Calculated properties

formula  symmetry  method  convex hull distance ΔE_hull [meV atom⁻¹]  D(E_F) [per eV per atom]  band value of the electronic specific heat coefficient [mJ/(mol K²)]  theoretical density [g/cm^3]  formation energy E_f calculated with spin–orbit coupling (SOC) [eV atom⁻¹]
TlCu2SnF8  P-1  r2SCAN+U  79  0.37  10.4  5.22  -2.107